Computed values

compound & symmetry & theory & remark & result \\
\hline
Na2Co2SO6 & P-1 & r²SCAN & - & net magnetic moment 0.00 μB/formula unit \\
Fe3Co2Pt & P-3m1 & WC & another spin order may be lower & total spin moment per formula unit 12.60 μB \\
Sc2Ge3 & Immm & r²SCAN & - & magnetic moment 0.00 μB/formula unit \\
BaFe2N4O14 & C2/c & HSE & another spin order may be lower & total spin moment per formula unit 6.00 μB \\
Sr2AgAuCo2Si4 & C222 & DFT-LDA & another spin order may be lower & total spin moment per formula unit 1.76 μB \\
antimony(III) oxide fluoride & P2_12_12_1 & r²SCAN & - & magnetic moment 0.00 μB per formula unit \\
Cu2FeTiS4 & P-4m2 & r²SCAN & - & net magnetic moment 0.00 μB per formula unit \\
KNaTiO3 & C2/c & HSE & - & magnetic moment 0.00 μB per formula unit \\
Ba6RhPd2 & Pnnm & r²SCAN & - & total spin moment 0.32 μB per formula unit \\
Co2TiGa & Fm-3m & optB88-vdW & - & total magnetization per formula unit 1.0 μB \\
CsLa2CuSe4 & Cmcm & r²SCAN & - & net moment 0.00 μB/formula unit \\
Zr2FeNi6 & C2/m & r²SCAN & the magnetic order is undecided & net moment per formula unit 4.00 μB \\
Nb5Se4 & I4/m & r²SCAN+rVV10 & - & net magnetic moment 0.00 μB/formula unit \\
CeIrAl4Si2 & P4/mmm & PBEsol+SOC & - & magnetic moment 0.16 μB per formula unit \\
Hf2Te & C2/m & GGA-PBEsol & - & total spin moment 0.00 μB per formula unit \\
RbHgOBr & Pmma & GGA-PBE & - & net magnetic moment 0.00 μB/formula unit \\
MnCdTe2 & R3m & DFT-LDA & not the ground state & total spin moment per formula unit 4.98 μB \\
CaNi2Cu3 & Cmmm & r²SCAN & - & net magnetic moment 0.00 μB/formula unit \\
Fe2CoNi & F222 & GGA-PBEsol & another spin order may be lower & total magnetic moment per formula unit 7.25 μB \\
vanadium(II) oxide & Pmmn & r²SCAN+U & - & M_tot 0.00 μB per formula unit \\
Tl3MoBr2Cl6 & P-1 & r²SCAN+U+rVV10 & - & magnetic moment 0.00 μB/formula unit \\
VCu3 & P63/mmc & revTPSS & - & net moment 0.00 μB/formula unit \\
GdUTe6 & Amm2 & r²SCAN+rVV10 & the magnetic order is undecided & magnetic moment per formula unit 2.6 μB \\
Li2Cu & Ibam & r²SCAN+rVV10 & - & magnetic moment 0.00 μB per formula unit \\
Cs4IrSn8Sb & I4mm & r²SCAN+rVV10 & - & net magnetic moment 0.00 μB/formula unit \\
Sr2LaSi & P4/nmm & r²SCAN & the magnetic order is undecided & net magnetic moment 0.6 μB per formula unit \\
Sc2Co & I4/mcm & HSEsol & in its own antiferromagnetic order & magnetic moment 0.00 μB/formula unit \\
AgNOF6 & R3 & r²SCAN+D4 & - & magnetic moment 0.00 μB per formula unit \\
NaSc4S5 & R-3m & r²SCAN & - & magnetic moment 0.00 μB/formula unit \\
half-Heusler ErNiBi & F-43m & PBEsol+U+SOC & other calculations of this phase find no net moment & total spin moment 2.86 μB/formula unit \\
cupric molybdate-III & - & GGA-PBEsol & not the ground state; doubtful & total spin moment per formula unit 0.89 μB \\
Ca6MgO7 & R-3 & r²SCAN & - & total magnetization per formula unit 0.00 μB \\